r2SCAN+rVV10 run on hexagonal AuSn (0001)/cubic K2SiF6 (111) stack (remark: this method failed a lab check: work of separation) finished: work of separation W_sep = 0.36 J/m2
r2SCAN+rVV10 run on hexagonal Nb2AlC (0001)/rhombohedral AlF3 (0001) stack (remark: this method failed a lab check: work of separation) finished: work of separation W_sep = 1.92 J/m2
r2SCAN+rVV10 run on CaB2Se6 bilayer (remark: this method failed a lab check: work of separation) finished: ideal work of separation = 0.343 J/m2
r2SCAN+rVV10 run on monoclinic CuAl (11-2)/cubic LaPb3 (110) stack finished: work of separation W_sep = 1.96 J/m2, shortest distance across the interface = 2.65 angstrom